Computed values

[r2SCAN+rVV10] C8H24FeGe4N2S10 [I-4, no. 82]: electrons per atom (filled shells, S 3p) = 4.6, band centre from the valence band top (filled shells, S 3p) = -3.33 eV